Calculated properties

According to PBEsol, monoclinic AuAsS$_4$ (C2/c) has a conventional cell volume of 563.6 Å³ and a number of atoms in the cell of 24. At the r2SCAN+U level, orthorhombic TaPaMn$_2$O$_8$ (Imm2) shows a conventional cell volume of 296.6 Å³, a number of formula units Z of 2 and a volume per atom of 12.36 Å³. According to r2SCAN, BaCaZn2In2 (P-3m1) has a conventional cell volume of 164.0 Å³, a number of formula units Z of 1 and a volume per atom of 27.33 Å³. At the HSE06 level, Mo8CrW (P-1) shows a conventional cell volume (10 atoms) of 150.8 Å³. At the r2SCAN level, tetragonal Co$_2$TiZrSb$_2$ (P$\bar{4}$m2) shows a conventional cell volume of 106.2 Å³ and a number of formula units Z of 1. At the r2SCAN+rVV10 level, monoclinic C$_{10}$H$_{15}$NO$_2$S (P2$_1$) shows a conventional cell volume (Z = 2) of 498.2 Å³ and a volume per atom of 8.590 Å³. According to r2SCAN, rhombohedral PtCuSr$_2$O$_6$ (R$\bar{3}$) has a conventional cell volume (hexagonal axes) of 363.6 Å³ and a number of atoms in the cell of 30. According to r2SCAN, monoclinic TaTiO$_4$ (P2/c) has a conventional cell volume (12 atoms) of 134.1 Å³ and a volume per atom of 11.18 Å³. According to PBE+U, Eu2Pd5Sn4 (Cmce) has a conventional cell volume of 1034 Å³, a number of formula units Z of 4 and a volume per atom of 23.49 Å³. According to PBEsol, tetragonal AgMoTiHf (P4mm) has a conventional cell volume of 69.02 Å³, a number of atoms in the cell of 4 and a volume per atom of 17.26 Å³. According to vdW-DF3-opt1, Zr6ON (P312) has a conventional cell volume (16 atoms) of 283.4 Å³. At the WC level, hexagonal Zn$_3$Ni$_2$Sr (P6/mmm) shows a conventional cell volume of 96.88 Å³, a number of formula units Z of 1 and a volume per atom of 16.15 Å³. At the r2SCAN+rVV10 level, triclinic HgSrCl$_6$ (P$\bar{1}$) shows a conventional cell volume (8 atoms) of 225.4 Å³. According to SevenNet-l3i5 (machine-learned potential), tetragonal Ni$_4$PtCo$_4$ (I4/mmm) has a conventional cell volume of 206.0 Å³ and a number of atoms in the cell of 18. According to r2SCAN, orthorhombic In$_2$AuZr$_2$ (Pmm2) has a conventional cell volume (80 atoms) of 1790 Å³ and a volume per atom of 22.37 Å³. According to r2SCAN, monoclinic Ag$_4$Sr$_3$Ba (Pm) has a conventional cell volume of 261.9 Å³ and a number of formula units Z of 1. According to r2SCAN, monoclinic Cr$_2$VTiN$_4$ (Pm) has a conventional cell volume (24 atoms) of 220.8 Å³. According to PET-OMAD-S (machine-learned potential), orthorhombic ZrBaGe$_2$Si$_2$ (Imm2) has a conventional cell volume (12 atoms) of 259.6 Å³. At the HSE06+D3(BJ) level, TaS2 (C2/m) shows a conventional cell volume (12 atoms) of 218.7 Å³ and a volume per atom of 18.23 Å³. According to r2SCAN+rVV10, orthorhombic Sn$_2$BiS$_2$Br$_3$ (Cmcm) has a conventional cell volume (32 atoms) of 887.0 Å³. According to MS-B86bl, orthorhombic GaAgTi (Amm2) has a conventional cell volume (Z = 2) of 97.80 Å³ and a volume per atom of 16.30 Å³. According to r2SCAN, ScVO4 (P2/c) has a conventional cell volume (12 atoms) of 122.4 Å³. At the r2SCAN level, Ru2PtAl3 (Cmmm) shows a conventional cell volume of 161.7 Å³ and a number of formula units Z of 2. According to r2SCAN+rVV10, triclinic VAgP$_2$Se$_6$ (P1) has a conventional cell volume of 235.0 Å³, a number of atoms in the cell of 10 and a volume per atom of 23.50 Å³. At the PBE level, monoclinic W$_3$TaSi$_8$ (C2/m) shows a conventional cell volume (24 atoms) of 335.2 Å³. At the r2SCAN+rVV10 level, tetragonal MgCu$_2$SiSe$_4$ (I$\bar{4}$) shows a conventional cell volume of 346.9 Å³, a number of atoms in the cell of 16 and a volume per atom of 21.68 Å³. At the r2SCAN level, rhombohedral GaLuS$_2$ (R3m) shows a conventional cell volume (hexagonal axes) of 281.0 Å³ and a number of atoms in the cell of 12. According to r2SCAN, K5Li5Tl2Ba5Zn6GeF36 (Cm) has a conventional cell volume of 1630 Å³ and a number of atoms in the cell of 120. According to TPSS, monoclinic CsHS$_3$ (P2$_1$) has a conventional cell volume (Z = 2) of 315.6 Å³ and a volume per atom of 31.56 Å³. According to optB88-vdW, monoclinic SnThLi$_2$Se$_4$ (P2/m) has a conventional cell volume of 200.1 Å³, a number of atoms in the cell of 8 and a volume per atom of 25.01 Å³. According to PET-OMat-S (machine-learned potential), tetragonal GeSiC (I4$_1$md) has a conventional cell volume (12 atoms) of 171.8 Å³. According to HSEsol, cubic BiAgCs$_2$Br$_6$ (Fm$\bar{3}$m) has a conventional cell volume of 1406 Å³ and a number of atoms in the cell of 40.